crystal & symmetry & system & theory & net magnetic moment μ [μB/atom] \\
\hline
Li11Sr2N5 & #65 & - & r2SCAN & 0.00 \\
LiLaWH9 & P-6m2 & - & PBEsol & 0.00 \\
SrAlSi2 & P-3m1 & - & r2SCAN & 0.00 \\
Cs2RbAlCl6 & #225 & - & r²SCAN+rVV10 & 0.00 \\
VC2 & #191 & at the lattice parameters of VB2 & r2SCAN & 0.29 \\
Ga2Al4O9 & #15 & - & r2SCAN & 0.00 \\
Mg(PO2F2)2·2H2O & #2 & - & HSE06+D3 & 0.00 \\
LiBe2F5 & #5 & - & r²SCAN+rVV10 & 0.00 \\